C2 Hf3 N2 Ti1 (space group P4mm, no. 99) | DFT (r2SCAN) | lattice constant a 3.206 Å | lattice constant c 9.027 Å | density 11.37 g/cm³ | mean distance to the nearest neighbour 2.192 Å